compound & space group & method & result \\
\hline
orthorhombic Y$_{5}$Ag$_{2}$Ga$_{2}$ & Cmce & DFT (r2SCAN) & energy above hull 52 meV/atom; cohesive energy 4.01 eV/atom; states at Fermi level 0.74 per eV per atom; unenhanced Sommerfeld coefficient 15.66 mJ/(mol K²); density 5.80 g/cm³ \\
Ag2ZnIn & P4mm & DFT (r2SCAN) & energy above hull 59 meV/atom; cohesive energy 2.40 eV/atom; states at Fermi level 0.26 per eV per atom; unenhanced Sommerfeld coefficient 2.40 mJ/(mol K²); density 9.06 g/cm³ \\
orthorhombic Y$_{2}$Ir$_{2}$ZnAl & Ibam & DFT (r2SCAN) & energy above hull 45 meV/atom; cohesive energy 5.43 eV/atom; states at Fermi level 0.55 per eV per atom; unenhanced Sommerfeld coefficient 7.80 mJ/(mol K²); density 9.38 g/cm³; formation energy with spin-orbit coupling -0.822 eV/atom \\
cubic Mn$_{2}$AuSe$_{4}$ & Fd$\bar{3}$m & DFT (r2SCAN) & energy above hull 42 meV/atom; cohesive energy 3.41 eV/atom; states at Fermi level 0.45 per eV per atom; unenhanced Sommerfeld coefficient 7.42 mJ/(mol K²); density 6.71 g/cm³; formation energy with spin-orbit coupling -0.551 eV/atom \\